DFT results

We ran r²SCAN on intermetallic CaLa<sub>2</sub>YRu in P4/mmm, No. 123 and found that its resistivity–mean free path product along the worst axis is 20.5 ×10⁻¹⁶ Ω m². When GaTaW<sub>8</sub>Se<sub>6</sub>S<sub>12</sub> in P6<sub>3</sub>/mmc, No. 194 is calculated with HSE, the calculated band gap is 1.8 eV.